Calculated properties

Within r2SCAN+rVV10 and r2SCAN, CsHoCdTe3 (Cmcm) is found to have a wavenumber of the most intense infrared band of 96 cm^-1, a band strength A of the most intense IR absorption of 251 km/mol, a total IR intensity of 720 km/mol and a highest longitudinal-optic (LO) polar mode frequency of 175 cm^-1.